Tl2SBr2Cl4 (space group I4/mmm) by LAK (remark: doubtful: the cell and its end members may not have kept one structure) => energy relative to the composition-weighted average of Tl2SCl6 and Tl2SBr6 in their Fm-3m forms 1.971 meV atom⁻¹